First-principles data

tetragonal barium hydride iodide (BaHI) (P4/nmm, tetragonal); DFT-PBE; unit cell volume (Z = 2): 178.7 Å³
tetragonal MgZn4Be3Te8 (P-4, tetragonal); DFT-r2SCAN; unit cell volume: 429.1 Å³; number of atoms in the cell: 16
monoclinic Pb2Cd2SSe3 (Cm, monoclinic); DFT-PBEsol; volume of the unit cell: 390.9 Å³; number of formula units Z: 2; volume per atom: 24.43 Å³
VRh (P4/mmm); PET-OMat-S (machine-learned potential); conventional cell volume: 27.40 Å³; number of formula units Z: 1
CsCl-type osmium monosilicide; DFT-PBE; cell volume V: 25.96 Å³; number of formula units Z: 1; volume per atom: 12.98 Å³
monoclinic Na5SiAs3 (P2_1/c, monoclinic); DFT-HSE06; unit cell volume: 823.7 Å³; number of atoms in the cell: 36
orthorhombic LaRhS3 (Pnma, orthorhombic); DFT-HSE06; unit-cell volume (Z = 4): 386.2 Å³
Sr2SbBr (I41/amd); DFT-r2SCAN; unit cell volume (16 atoms): 585.2 Å³
tetragonal Si39C41 (P-4, tetragonal); DFT-r2SCAN; unit cell volume (80 atoms): 816.8 Å³
rhombohedral Ni3SeO6 (R3, rhombohedral); DFT-r2SCAN (remark: not the ground state); conventional cell volume (hexagonal axes, Z = 3): 290.0 Å³; volume per atom: 9.665 Å³
tetragonal BaSi2As2 (P4_2mc, tetragonal); DFT-r2SCAN; cell volume (Z = 4): 505.6 Å³
rhombohedral scandium trichloride (ScCl3) (R-3, rhombohedral); SCAN; unit cell volume (hexagonal axes): 637.9 Å³; number of atoms in the cell: 24
monoclinic SrZn2InSi (C2, monoclinic); DFT-r2SCAN; unit cell volume: 212.7 Å³; number of atoms in the cell: 10
orthorhombic AuCuIn8 (C222, orthorhombic); DFT-PBE; volume of the conventional unit cell (20 atoms): 497.2 Å³
HfTe2 (P63mc); vdW-DF3-opt2; conventional cell volume: 182.1 Å³; number of atoms in the cell: 6; volume per atom: 30.35 Å³
trigonal Ge5As2Te2 (P-3m1, trigonal); r2SCAN+rVV10; volume of the conventional unit cell (9 atoms): 201.6 Å³
orthorhombic scandium orthotantalate (ScTaO4) (Cmmm, orthorhombic); DFT-PBEsol; unit cell volume: 142.0 Å³; number of atoms in the cell: 12; volume per atom: 11.83 Å³
cubic triiron silicide (Fe3Si) (Fm-3m, cubic); SevenNet-0 (machine-learned potential); unit cell volume: 176.1 Å³; number of formula units Z: 4
cubic LiNbIrTl (F-43m, cubic); DFT-PBEsol; cell volume: 254.9 Å³; number of atoms in the cell: 16
monoclinic PaSbO5 (C2/c, monoclinic); DFT-r2SCAN; cell volume V (28 atoms): 395.9 Å³
rhombohedral MgZnHf2O6 (R3, rhombohedral); DFT-r2SCAN; volume of the unit cell (hexagonal axes, 30 atoms): 340.6 Å³
Hf3SnO8 (C2/c); SevenNet-l3i5 (machine-learned potential); unit cell volume (48 atoms): 551.4 Å³
tetragonal LiCuGa2Te4 (I-4, tetragonal); DFT-HSE06; volume of the unit cell (Z = 2): 457.9 Å³
Sc3Pd2AuIn3 (P-62m); DFT-r2SCAN; unit cell volume (9 atoms): 177.2 Å³; volume per atom: 19.69 Å³
hexagonal CeNi2Al3 (P6/mmm, hexagonal); DFT-r2SCAN; volume of the conventional unit cell (Z = 1): 96.66 Å³
GeBi3SbS7 (P3m1); optB88-vdW; volume of the unit cell (Z = 1): 302.3 Å³
tetragonal Cu4Cl2IBr (I-4, tetragonal); DFT-r2SCAN; volume of the conventional unit cell (16 atoms): 351.6 Å³; volume per atom: 21.98 Å³
C10H18N2O2 (P-1); r2SCAN+rVV10; volume of the conventional unit cell (64 atoms): 545.3 Å³
orthorhombic SiGe2 (C222_1, orthorhombic); GFN1-xTB (tight binding); cell volume V: 519.3 Å³; number of atoms in the cell: 24
tetragonal Ba4Sr3CaBi4 (I-42m, tetragonal); DFT-r2SCAN; conventional cell volume: 1009 Å³; number of formula units Z: 2
tetragonal ZrFe6Co4Zn (P-4m2, tetragonal); DFT-PBE; cell volume V: 147.2 Å³; number of formula units Z: 1; volume per atom: 12.27 Å³
hexagonal SrPd2Cu3 (P6/mmm, hexagonal); DFT-PBEsol; cell volume: 98.16 Å³; number of atoms in the cell: 6